Computed values

We ran PBEsol on δ′-Ti2N (I41/amd) and found that its unit cell volume is 148.0 Å³, its number of atoms in the cell is 12 and its volume per atom is 12.33 Å³. When CuAl (#191) is calculated with HSE06, the unit cell volume (Z = 3) is 91.17 Å³ and the volume per atom is 15.20 Å³. When CoPd2 (#139) is calculated with PBEsol, the unit cell volume (Z = 2) is 80.09 Å³. We ran rev-vdW-DF2 on Sn4Zn4Te3Se5 (Cmm2) and found that its unit cell volume is 907.9 Å³, its number of formula units Z is 2 and its volume per atom is 28.37 Å³. We ran LDA on Au2Sn (#129) and found that its unit cell volume is 117.4 Å³ and its number of atoms in the cell is 6. When ZrS (#129) is calculated with r2SCAN, the unit cell volume is 72.04 Å³ and the number of formula units Z is 2. We ran r2SCAN+rVV10 on Y4C2Te (#166) and found that its unit cell volume (hexagonal axes, Z = 3) is 480.9 Å³ and its volume per atom is 22.90 Å³. When HfAs (#63) is calculated with PBEsol, the unit cell volume is 451.6 Å³ and the number of formula units Z is 12. We ran vdW-DF2 on LaCuO2 (#51) and found that its unit cell volume is 139.1 Å³ and its number of atoms in the cell is 8. We ran PET-OMAD-S (machine-learned potential) on MgTe (Cmc21) and found that its unit cell volume is 266.7 Å³ and its number of formula units Z is 4. We ran r2SCAN on Na2NiO3 (#12) and found that its unit cell volume (24 atoms) is 239.0 Å³. We ran rev-vdW-DF2 on Pt5PdTe6S6 (Cm) and found that its unit cell volume is 788.4 Å³ and its number of formula units Z is 2. When CsTlF2 (P4/mmm) is calculated with PET-MAD-S 1.6 (machine-learned potential), the unit cell volume (Z = 1) is 98.14 Å³. When PdNiTe4 (#10) is calculated with PET-OMat-S (machine-learned potential), the unit cell volume is 144.7 Å³ and the number of formula units Z is 1. When TaPtTl (#216) is calculated with LDA, the unit cell volume is 237.4 Å³ and the number of formula units Z is 4. When Ir7Al (#71) is calculated with r2SCAN, the unit cell volume (Z = 2) is 225.6 Å³ and the volume per atom is 14.10 Å³.